DFT results

BeS(110) (F-43m)/OsP2(010) (Pnnm) interface by r2SCAN+rVV10 with HSE06 band edges → valence offset (film less substrate) -1.60 eV, conduction offset (film less substrate) 1.10 eV
BN (#216), Si(B)-V(B) complex by HSE06 hybrid DFT (remark: v_B(-3) may not be converged) → binding energy (positive if they attract) (Si_B(+1) + v_B(-3) → Si_B–v_B(-2)) 2.63 eV
Mn2Se6V (#12) by r2SCAN+rVV10 → rms displacement along one axis at 298 K (Mn) 0.100 Å, rms displacement along one axis at 298 K (V) 0.116 Å, rms displacement along one axis at 298 K (Se) 0.103 Å
Se3YYb (#63) by r2SCAN+rVV10 → energy of formation -2.02 eV per atom
Ba2O6PrSb (#148) by r2SCAN meta-GGA → strongest infrared line 594 cm-1, strongest infrared line's intensity 2145 km/mol, total infrared intensity 8514 km/mol, highest polar longitudinal frequency 693 cm-1
Bi2SbTe5 (#160) by r2SCAN+rVV10 → net moment 0.00 μB per atom
IrPd5 (#187) by DFT (PBEsol) → elastic constant C33 335.6 GPa, elastic constant C44 41.72 GPa, Poisson's ratio (Hill average) 0.382, longitudinal speed of sound in a polycrystal 4.692 km/s, transverse speed of sound in a polycrystal 2.049 km/s, elastic Debye temperature 282.4 K
largely disordered Mo3Ca–amorphous HfSiO4 interface, interfacial oxygen 4.5 nm⁻² by r2SCAN with HSE06 band edges (remark: a learned potential made the glass; doubtful) → hole barrier 4.987 eV
ordered Mg0.75Cd0.25Te (#115), holes by HSE06 + SOC → highest power factor over relaxation time (300 K) 6.9 ×10¹⁰ W/(m K² s), highest power factor over relaxation time (600 K) 16 ×10¹⁰ W/(m K² s), highest power factor over relaxation time (900 K) 28 ×10¹⁰ W/(m K² s)
BaTaNbS6 (P3) by r2SCAN+rVV10 → nearest neighbours (Nb–S) 2.41 Å, nearest neighbours (Ta–S) 2.42 Å, nearest neighbours (Ba–S) 3.14 Å
Au4Cu4In (#87) by r2SCAN meta-GGA → shear modulus 23.6 GPa, Young's modulus 66.6 GPa, Poisson ratio 0.41, density 13.7 g/cm³, hydrostatic bulk modulus 125 GPa, universal anisotropy index 2.4
CoCrSi2Sm (#129), double counting: fixed, bands: pbesol, kelvin: 600 by PBEsol+DMFT at 600 K with a fixed double counting (remark: 4f levels left out) → magnetic ions' share of the states at the poorer edge of the gap by DMFT, taken as 0 if there is no gap or a wide band sets it 0.00 %
BaI6O18Zr (#2) by r2SCAN meta-GGA → energy of formation -0.98 eV per atom
F17La5Sr (#1) by r2SCAN meta-GGA (remark: signs depend on the cell's orientation) → ions' part of the Pockels coefficient (r23) -0.87 pm/V, ions' part of the Pockels coefficient (r41) 0.44 pm/V, ions' part of the Pockels coefficient (r42) -0.27 pm/V, ions' part of the Pockels coefficient (r51) -0.38 pm/V, ions' part of the Pockels coefficient (r43) 0.19 pm/V, ions' part of the Pockels coefficient (r32) -0.20 pm/V
2H delafossite CuGaO2 by r2SCAN meta-GGA → rms displacement along one axis at 298 K (Cu) 0.097 Å, rms displacement along one axis at 298 K (Ga) 0.063 Å, rms displacement along one axis at 298 K (O) 0.068 Å
B1 NZr, dilute Cu solute by r2SCAN meta-GGA (remark: it replaces Zr) → heat of solution at saturation 1.37 eV